Simulation summary

Crystal  Space group  Case  Functional  Seebeck coefficient at 600 K and a carrier concentration of 1e+18 cm⁻³ [μV/K]  Seebeck coefficient at 600 K and a carrier concentration of 1e+19 cm⁻³ [μV/K]  Seebeck coefficient at 600 K and a carrier concentration of 1e+20 cm⁻³ [μV/K]
tetragonal ordered Cd0.5Zn0.5Te  P-4m2  electrons as charge carriers  HSE06 with spin–orbit coupling  -304  -132  -47